r2SCAN+rVV10 run on Na₂CS₃ in C2/c, No. 15 finished: magnetic moment = 0.00 μB per atom